Calculated properties

Task: estimate the HSEsol result for CaReF6 (R-3).
Answer: cell volume V (hexagonal axes) 428.8 Å³ and number of formula units Z 3

Task: estimate the PBE result for Lu3Fe6Ni2Al (P63/mmc).
Answer: cell volume V 352.6 Å³ and number of atoms in the cell 24

Task: estimate the HSE12 result for BaSrZn<sub>2</sub>Si<sub>2</sub> (P-3m1, No. 164).
Answer: cell volume V 153.3 Å³ and number of atoms in the cell 6

Q: What does PBEsol give for Zn<sub>2</sub>CdAl<sub>2</sub>Se<sub>6</sub> (P1, No. 1)?
A: The cell volume V is 269.7 Å³ and the number of atoms in the cell is 11.

Task: estimate the HSE06 result for InTaO<sub>4</sub> (C2, No. 5).
Answer: cell volume V (Z = 8) 581.2 Å³ and volume per atom 12.11 Å³

Task: estimate the r²SCAN result for TiB<sub>2</sub>O<sub>5</sub> (P2<sub>1</sub>/c, No. 14).
Answer: cell volume V 253.8 Å³ and number of formula units Z 4

Q: What does WC give for Y<sub>3</sub>GeTe<sub>2</sub> (P-3m1, No. 164)?
A: The cell volume V (Z = 1) is 163.6 Å³.

Q: What does rVV10 give for C<sub>2</sub>As<sub>2</sub>F<sub>12</sub>N<sub>2</sub>Te<sub>4</sub> (P2<sub>1</sub>/c, No. 14)?
A: The cell volume V (44 atoms) is 812.5 Å³.